Calculated properties

Crystal, Symmetry, Theory, Result
Y2Ca3Sb4, #9, DFT (r2SCAN), unit-cell volume 1083 Å³; number of formula units Z 4; volume per atom 30.09 Å³
CrV6Ti, #200, DFT (r2SCAN), volume of the unit cell (8 atoms) 110.3 Å³